Calculated properties

With r2SCAN+rVV10, we obtain for Au2P11 [C2/m] (non-spin-polarized) a density of 4.68 g/cm³, a cohesive energy of 3.64 eV/atom and a states at Fermi level of 0.024 per eV per atom.

With r2SCAN+rVV10, we obtain for Mo3Te2Se4 [C2/c] a density of 7.04 g/cm³, an energy above competing phases of 11 meV/atom and a cohesive energy of 4.35 eV/atom.

Calculations on ZnAlAsSe [Pmn21] with r2SCAN yield a density of 4.49 g/cm³, an energy above competing phases of 2 meV/atom and a cohesive energy of 3.35 eV/atom.

Calculations on Cr3Mn3In2 [P4/mmm] with r2SCAN yield a density of 6.99 g/cm³, an energy above competing phases of 74 meV/atom, a cohesive energy of 3.07 eV/atom and a states at Fermi level of 0.43 per eV per atom.

Calculations on Mn2Zn3Sb4 [Pm] with r2SCAN+rVV10 yield a density of 6.56 g/cm³, an energy above competing phases of 59 meV/atom, a cohesive energy of 2.65 eV/atom and a states at Fermi level of 0.29 per eV per atom.

With r2SCAN, we obtain for SrVO3F [Pnma] a density of 4.07 g/cm³, an energy above competing phases of 91 meV/atom and a cohesive energy of 5.73 eV/atom.

With r2SCAN, we obtain for Mn5GeB2 [I4/mcm] a density of 7.15 g/cm³, an energy above competing phases of 53 meV/atom, a cohesive energy of 4.31 eV/atom and a states at Fermi level of 0.57 per eV per atom.

Calculations on K10Cu9Hf10Se30 [Amm2] (non-spin-polarized) with r2SCAN+rVV10 yield a density of 6.07 g/cm³, a cohesive energy of 4.60 eV/atom and a states at Fermi level of 0.096 per eV per atom.